Computed values

[DFT (r2SCAN)] intermetallic MnBe (space group Pm3̄m, no. 221): total magnetic moment = 2.77 μB per formula unit
[DFT (r2SCAN)] Sr₂GdCu₂IrO₈ (space group P4/mmm, no. 123): net magnetic moment per formula unit = 0.00 μB
[DFT (r2SCAN)] Si15C17 (space group I-43m): magnetic moment per formula unit = 0.00 μB
[DFT (r2SCAN)] TiVPd4 (space group Pmmm): total spin moment = 0.00 μB per formula unit
[DFT (r2SCAN)] copper vanadium oxide Cu₂VO₄ (space group I4₁/amd, no. 141): magnetic moment = 1.00 μB per formula unit
[DFT (r2SCAN)] calcium gallium oxide CaGa₅O₈ (space group F4̄3m, no. 216): net magnetic moment = 0.00 μB/formula unit
[DFT (r2SCAN)] MgAgAs-type YAuPb: magnetic moment = 0.00 μB per formula unit
[DFT (r2SCAN)] yttrium zirconium nitride YZr₂N₃ (space group P3̄m1, no. 164): net moment per formula unit = 0.00 μB
[PBE+U] rubidium palladium chromium oxide Rb₂Pd₃CrO₆ (space group R3̄m, no. 166) (remark: another spin order may be lower): magnetic moment = 2.00 μB/formula unit
[HSE06+D3] CrP₂N₅ (space group P2₁/c, no. 14): magnetic moment = 0.00 μB per formula unit
[hybrid DFT (HSE06)] AgCd2AlTe4 (space group I-42m): magnetic moment = 0.00 μB per formula unit
[r2SCAN+rVV10] iridium sulfide Ir₂S₇ (space group Pmmn, no. 59): magnetic moment per formula unit = 0.00 μB
[DFT (r2SCAN)] TiMoCrAl₂C₂ (space group R3m, no. 160): magnetic moment = 0.00 μB per formula unit
[DFT (PBEsol)] manganese cobalt boride MnCoB₂ (space group Pmc2₁, no. 26): magnetic moment = 1.92 μB per formula unit
[DFT (r2SCAN)] La3AsS3 (space group R3c): net magnetic moment per formula unit = 0.00 μB
[DFT (PBE)] half-Heusler MnNiSb (space group F-43m): net moment = 4.00 μB per formula unit